First-principles data

NbPd4Ge (C2/c)
functional: r2SCAN meta-GGA
L*: 79
color coordinate a*: -1
b* coordinate in CIELAB colour space: 1
CIE 1976 a,b chroma: 2

Pr$_{3}$Ni$_{2}$Ga$_{2}$ (No. 57)
functional: r2SCAN meta-GGA
minimum Ni–Ga interatomic distance: 2.52 Å
minimum Pr–Ni interatomic distance: 2.83 Å
minimum Pr–Ga interatomic distance: 3.01 Å

K$_{2}$AuP (No. 63)
functional: r2SCAN+rVV10
B/G ratio: 2.11
speed of longitudinal sound waves: 3.11 km s⁻¹
shear-wave speed c$_{s}$: 1.68 km s⁻¹
mean acoustic wave velocity: 1.87 km s⁻¹
Θ$_{D}$: 185 K
lower limit of lattice thermal conductivity: 0.40 W/m-K

CaSc$_{2}$O$_{4}$ (No. 62), electrons in the conduction band
functional: r2SCAN + SOC
Seebeck coefficient (1e+18 cm⁻³ doping, 900 K): -656 μV/K
Seebeck coefficient (1e+19 cm⁻³ doping, 900 K): -458 μV/K
Seebeck coefficient (1e+20 cm⁻³ doping, 900 K): -264 μV/K
Seebeck coefficient (1e+21 cm⁻³ doping, 900 K): -99 μV/K

Bi$_{2}$Si$_{2}$O$_{7}$ (No. 12)
functional: r2SCAN meta-GGA
hole polaron level above the VBM: 1.00 eV
self-trapping energy of the hole polaron: 0.241 eV

ScHfZrRh (P4mm)
functional: r2SCAN meta-GGA
scandium site moment: 0.21 μB
hafnium site moment: -0.03 μB
zirconium site moment: 0.22 μB
rhodium site moment: 0.03 μB

Eu3S2F4 (I4/mmm)
functional: r2SCAN meta-GGA
cohesive energy (E$_{coh}$): 5.18 eV atom⁻¹
theoretical density: 6.43 g cm⁻³

ordered Hf$_{0.5}$Zr$_{0.5}$O$_{2}$ (No. 7), H$_{i}$-Si$_{Hf}$ pair, an ordered alloy
functional: HSE06 hybrid DFT
binding energy for (Si$_{Hf}$-H$_{i}$) (q = +1) formed from Si$_{Hf}$ (q = 0) + H$_{i}$ (q = +1) (energy cost of separating the pair): 0.75 eV
binding energy for (Si$_{Hf}$-H$_{i}$) (q = -1) formed from Si$_{Hf}$ (q = 0) + H$_{i}$ (q = -1) (energy cost of separating the pair): 1.54 eV

La$_{2}$Ir$_{4}$ZnSi$_{3}$ (No. 115)
functional: r2SCAN meta-GGA
heat of formation: -1.00 eV atom⁻¹

film of I-42m Cu$_{2}$CdSnTe$_{4}$(103) on Fm-3m CrN(100)
functional: r2SCAN+rVV10
work per unit area to separate the interface into two free surfaces: 0.74 J/m²
d$_{min}$ (film–substrate): 2.69 Å
interface dipole potential: 0.83 eV

Ti$_{4}$Pd$_{5}$Zn (No. 123)
functional: r2SCAN meta-GGA
heat of formation: -0.56 eV atom⁻¹

Y5Sn3 (I4/mcm), (101) surface, 10.8 Å film
functional: DFT (PBEsol)
work function φ: 3.39 eV